Simulation summary

| Compound | Space group | Case | Method | Remark | Result |
|---|---|---|---|---|---|
| hexagonal InN(11-20)/cubic VFeSb(110) interface | - | - | r2SCAN+rVV10 with HSE06 band edges | - | valence offset (film less substrate) -0.68 eV; conduction offset (film less substrate) -1.44 eV |
| Cu(NH3)2Cl2 | Cmcm | - | r2SCAN+rVV10 | - | distance to the next valence band of its spin 0.00 eV |
| Na2NiH4 | I4/mmm | - | r2SCAN meta-GGA | - | elongation of the equilibrium shape 1; flatness of the equilibrium shape 2.41; share of the equilibrium shape on its main form of face 53 %; mean surface energy of the equilibrium shape 0.35 J/m²; formation energy of a 5 nm particle -0.215 eV per atom |
| Ag2NiCr3Se8 | R-3m | - | r2SCAN meta-GGA | - | rms displacement at 298 K (Se, c) 0.100 Å; rms displacement at 298 K (Se, perpendicular to c) 0.100 Å |
| LaBrI2 | Cmcm | +1.5% biaxial strain in the (010) plane | rVV10 | without LO-TO splitting | highest zone-center phonon frequency 152 cm⁻¹ |
| Ca6TiO8 | Fm-3m | - | r2SCAN shifted to the HSE06 gap | - | refractive index at long wavelengths 1.86; electronic permittivity 3.45; refractive index at 589 nm 1.89; Abbe number 34; onset of direct absorption at 1 per μm 5.21 eV; computed onset above band gap 0.01 eV |
| CmHCl2 | R3m | at 600 K | r2SCAN+rVV10 | - | median speed (heat carriers along the worst direction) 1.2 km/s; median lifetime (heat carriers along the worst direction) 23 ps |
| Mg6Al7 | R-3m | - | r2SCAN meta-GGA | - | root mean square Fermi speed 0.94 ×10⁶ m/s; coupling weighted logarithmic mean phonon energy 21 meV; coupling weighted root mean square phonon energy 26 meV; lambda times mean square phonon energy 260 meV²; phonon energy below which half of lambda lies 24 meV; highest phonon energy 51 meV |
| WSi | P4/nmm | - | r2SCAN meta-GGA | - | density of states within about 0.2 eV of the Fermi level 0.229 states/eV per atom; mean Fermi velocity 5.005 10⁵ m/s; shear modulus (Hill average) 175.7 GPa; Young's modulus (Hill average) 428.8 GPa; elastic constant C11 398.9 GPa; elastic constant C12 172.2 GPa |
| BaPtO3 (barium platinate) | P63mc | - | r2SCAN meta-GGA | - | shear modulus 27.7 GPa; Young's modulus 73.6 GPa; Poisson ratio 0.33; density 8.07 g/cm³; hydrostatic bulk modulus 68.5 GPa; universal anisotropy index 4.4 |
| AuAg2Zn | P4/mmm | on the lattice of AuCu2Zn | HSE06 hybrid DFT | - | density of states within about 0.2 eV of the Fermi level 0.221 states/eV per atom; mean Fermi velocity 13.14 10⁵ m/s |
| Ba3Mg7In2 | P2/m | - | r2SCAN meta-GGA | metallic, and in good metals electrons carry most of the heat | bulk over shear modulus 1.67; longitudinal sound speed 3.68 km/s; transverse sound speed 2.13 km/s; mean sound speed 2.36 km/s; Debye temperature 219 K; minimum lattice thermal conductivity 0.43 W/(m K) |
| SrMg3(CO3)4 | R32 | at 600 K | r2SCAN meta-GGA | - | isochoric heat capacity 3.25 MJ/(m³ K) |
| CsCrF3 | I4/mcm | - | HSE06 hybrid DFT | - | computed band gap 4.38 eV |
| ordered BaTe0.5Se0.5 | R-3m | - | r2SCAN + spin-orbit coupling | - | undoped conductivity over relaxation time (900 K) 0.00012 ×10¹⁸ per Ω m s |
| TaH | Cccm | - | r2SCAN meta-GGA | - | reflectance (450 nm) 49 %; reflectance (550 nm) 51 %; reflectance (633 nm) 53 %; reflectance (650 nm) 54 % |